DFT results

Compound	Symmetry	Theory	Result
Ca2Mg6Zn3	P-62m, hexagonal	r2SCAN meta-GGA	E_above_hull 107 meV per atom; E_coh per atom 1.76 eV/atom; density of states at the Fermi level 0.60 per eV per atom; γ_band 15.6 mJ/(mol K²); ρ_calc 2.64 g/cc
AgAu4CaIn2	R-3m, rhombohedral	r2SCAN meta-GGA	E_above_hull 79 meV per atom; E_coh per atom 3.30 eV/atom; density of states at the Fermi level 0.37 per eV per atom; γ_band 6.96 mJ/(mol K²); ρ_calc 11.77 g/cc; ΔHf (incl. SOC) -0.365 eV/atom
CaHNi2P	Cmcm, orthorhombic	r2SCAN meta-GGA	E_above_hull 0.0 meV per atom; E_coh per atom 4.18 eV/atom; density of states at the Fermi level 0.29 per eV per atom; γ_band 3.45 mJ/(mol K²); ρ_calc 5.19 g/cc
Co3Ge2Zn2	R-3m, rhombohedral	r2SCAN meta-GGA	E_above_hull 73 meV per atom; E_coh per atom 3.57 eV/atom; density of states at the Fermi level 0.61 per eV per atom; γ_band 10.15 mJ/(mol K²); ρ_calc 8.50 g/cc
Bi3LaTi	Pbcm, orthorhombic	r2SCAN+rVV10	E_above_hull 1 meV per atom; E_coh per atom 4.02 eV/atom; density of states at the Fermi level 0.44 per eV per atom; γ_band 5.25 mJ/(mol K²); ρ_calc 9.40 g/cc; ΔHf (incl. SOC) -0.642 eV/atom
AgAuPd2	P4/mmm, tetragonal	r2SCAN meta-GGA	E_above_hull 8 meV per atom; E_coh per atom 3.72 eV/atom; density of states at the Fermi level 0.48 per eV per atom; γ_band 4.52 mJ/(mol K²); ρ_calc 13.36 g/cc; ΔHf (incl. SOC) -0.099 eV/atom
Co2NiTe4	Fd-3m, cubic	r2SCAN meta-GGA	E_above_hull 0.0 meV per atom; E_coh per atom 3.49 eV/atom; density of states at the Fermi level 0.32 per eV per atom; γ_band 5.25 mJ/(mol K²); ρ_calc 7.78 g/cc; ΔHf (incl. SOC) -0.171 eV/atom
Ga2RuSc	P2_1/m, monoclinic	r2SCAN meta-GGA	E_above_hull 24 meV per atom; E_coh per atom 4.61 eV/atom; density of states at the Fermi level 0.42 per eV per atom; γ_band 3.92 mJ/(mol K²); ρ_calc 7.24 g/cc
LiMgSn2Sr	I-4m2, tetragonal	r2SCAN meta-GGA	E_above_hull 0.0 meV per atom; E_coh per atom 2.88 eV/atom; density of states at the Fermi level 0.24 per eV per atom; γ_band 2.80 mJ/(mol K²); ρ_calc 4.38 g/cc; ΔHf (incl. SOC) -0.561 eV/atom
VFe6Si	P4/mmm	r2SCAN meta-GGA	E_above_hull 39 meV per atom; E_coh per atom 4.82 eV/atom; density of states at the Fermi level 0.72 per eV per atom; γ_band 13.52 mJ/(mol K²); ρ_calc 7.43 g/cc
Sc2Ir5AlB2	P4/mbm	r2SCAN meta-GGA	E_above_hull 0.0 meV per atom; E_coh per atom 6.97 eV/atom; density of states at the Fermi level 0.09 per eV per atom; γ_band 2.1 mJ/(mol K²); ρ_calc 13.78 g/cc; ΔHf (incl. SOC) -0.982 eV/atom
Ca2Au7Ga	P-4m2	r2SCAN meta-GGA	E_above_hull 75 meV per atom; E_coh per atom 3.59 eV/atom; density of states at the Fermi level 0.28 per eV per atom; γ_band 6.6 mJ/(mol K²); ρ_calc 12.11 g/cc; ΔHf (incl. SOC) -0.498 eV/atom
C6ScZr5	C2/m, monoclinic	r2SCAN meta-GGA	E_above_hull 28 meV per atom; E_coh per atom 7.42 eV/atom; density of states at the Fermi level 0.24 per eV per atom; γ_band 6.7 mJ/(mol K²); ρ_calc 6.09 g/cc
CoGaNbNi	F-43m, cubic	r2SCAN meta-GGA	E_above_hull 63 meV per atom; E_coh per atom 4.97 eV/atom; density of states at the Fermi level 0.52 per eV per atom; γ_band 4.88 mJ/(mol K²); ρ_calc 8.84 g/cc
ScTiZr2	Pmmn, orthorhombic	r2SCAN meta-GGA	E_above_hull 100 meV per atom; E_coh per atom 4.93 eV/atom; density of states at the Fermi level 1.09 per eV per atom; γ_band 10.28 mJ/(mol K²); ρ_calc 5.17 g/cc
Ba3Ni2Zn	Pnma, orthorhombic	r2SCAN meta-GGA	E_above_hull 129 meV per atom; E_coh per atom 2.78 eV/atom; density of states at the Fermi level 0.57 per eV per atom; γ_band 7.98 mJ/(mol K²); ρ_calc 5.33 g/cc